Simulation summary

With DFT (LDA), we obtain for anti-CdI2-type Ti2O (+2% uniaxial strain along [1-100], other dimensions held) a frequency of the lowest Γ-point optical mode (negative values denote imaginary frequencies) of 146.5 1/cm.
Calculations on Ba2FeCmO6 (space group Fm-3m, No. 225) with hybrid DFT (HSE06) yield a computed Eg of 0.00 eV.
With hybrid DFT (HSE06), we obtain for the H–H complex (H_i–H_i) in sapphire (Al2O3) a spin magnetic moment in the +2 charge state of 0 μ_B, a spin magnetic moment in the 0 charge state of 0 μ_B and a spin magnetic moment in the -2 charge state of 0 μ_B.
Calculations on the 121Sb Mössbauer spectrum of CsZn4Sb3O12 (space group R3) with DFT (r2SCAN) yield an antimony isomer shift referenced to InSb of 7.71 mm/s, a Sb quadrupole interaction eQV_zz of 2.15 mm/s, a principal EFG component Vzz at the Sb site of -4.90 ×10²¹ V/m² and a Sb-site field-gradient asymmetry parameter of 0.83.
With r²SCAN + spin-orbit coupling, we obtain for holes in the valence band of Ba2InO3Br (space group P4/nmm, No. 129) a thermoelectric power (TEP) at 900 K with doping of 1e+18 per cubic centimetre of 670 μV K⁻¹, a thermoelectric power (TEP) at 900 K with doping of 1e+19 per cubic centimetre of 472 μV K⁻¹, a thermoelectric power (TEP) at 900 K with doping of 1e+20 per cubic centimetre of 277 μV K⁻¹ and a thermoelectric power (TEP) at 900 K with doping of 1e+21 per cubic centimetre of 122 μV K⁻¹.
With DFT (r2SCAN), we obtain for Sc4Se3S2 (space group C2/m, No. 12) a bulk resistivity at room temperature of 52.0 uOhm cm.
Calculations on Tl2ZrBr5I (space group I4mm) with DFT-PBEsol yield a cell volume per atom of 33.9 Å³/atom.
Calculations on Hf5Ni3 (space group P4/mmm) with PET-OMat-S (machine-learned potential) yield a cell volume per atom of 17.5 Å³/atom.
Calculations on Mg on Ca's site in CaSe2O5 (space group Pbca) (in the growth that favours it most) with r²SCAN with HSE06 band edges (remark: further charges may be stable) yield a formation energy with the Fermi level at midgap of 0.61 eV.
Calculations on the ytterbium silver molybdenum oxide YbAgMo2O8 (space group I-4, No. 82) with DFT (r2SCAN) yield an E_form of -2.23 eV/atom.
With r²SCAN+rVV10, we obtain for a-Si0.63Al0.37O1.23N0.39 (remark: a learned potential made the glass) an average Z*(Al) of 2.71 e, an average Z*(N) of -2.09 e, an average Z*(O) of -1.78 e and an average Z*(Si) of 3.17 e.
With DFT (r2SCAN), we obtain for ZnGa2GeN4 (space group I-42m, No. 121) a lattice thermal conductivity along the a axis at 300 K from the Boltzmann transport equation with r2SCAN of 84.70 W/m·K, a phonon thermal conductivity along b at 300 K from r²SCAN Boltzmann transport calculations of 84.70 W/m·K, a phonon thermal conductivity along the c axis at 300 K from r2SCAN Boltzmann transport calculations of 88.61 W/m·K, a r2SCAN BTE mean free path Λ50 at 50% thermal conductivity accumulation at 300 K of 332.0 nm, an average lattice thermal conductivity κL at 300 K without isotope scattering (Boltzmann transport equation, r2SCAN) of 95.36 W/m·K and a four-phonon contribution to the total scattering rate of heat-carrying phonons at 300 K (BTE, r2SCAN) of 3.3 %.